Simulation summary

formula, symmetry, functional, result
Hf2Ru3Ga, P4/mmm, r2SCAN, hull distance 11 meV atom⁻¹; cohesion energy 6.47 eV atom⁻¹; total density of states (TDOS) at E_F 0.34 per eV per atom; unrenormalised electronic heat capacity coefficient 4.86 mJ/(mol K²); volumetric mass density 12.83 g/cm³; spin-orbit-corrected formation energy per atom -0.731 eV atom⁻¹
palladium tin phosphide (Pd21Sn2P6), "Fm-3m, #225", r2SCAN, hull distance 18 meV atom⁻¹; cohesion energy 4.41 eV atom⁻¹; total density of states (TDOS) at E_F 0.21 per eV per atom; unrenormalised electronic heat capacity coefficient 13.9 mJ/(mol K²); volumetric mass density 10.07 g/cm³; spin-orbit-corrected formation energy per atom -0.507 eV atom⁻¹
SrLa2CuO5, C2/m, "PET-OMat, harmonic, at constant volume, on a structure that the potential relaxed and DFT didn't", harmonic vibrational heat capacity at T = 298 K using a machine-learning force field (MLFF) 195.3 J/(mol K)
magnesium palladium titanium oxide (Mg2Pd3Ti2O12), "P-1, #2", "r2SCAN+U, quasi-harmonic to first order, at constant pressure, with the electrons' part, if any", heat capacity at constant pressure at room temperature (r2SCAN+U) 346 J/(mol K)